Computed values

Pt2NdH2 (P6/mmm, no. 191)
functional: r²SCAN
heat of formation: -0.7 eV/atom

δ-Ni2Al3
functional: PBEsol
heat of formation: -0.6 eV/atom
experimental value: formation enthalpy = -282.4 kJ/mol, or -0.5854 eV/atom (hexagonal, 298 K)

CaFe2Se4 (I422), start: HSE06
functional: spin-polarised G₀W₀@HSE06 (with PBEsol+U's spin-orbit coupling added)
E_g (HSE06+G0W0+SOC): 2.20 eV

Lu3CuSiS7 (P63)
functional: HSE06
theoretical direct gap E_g^dir: 3.08 eV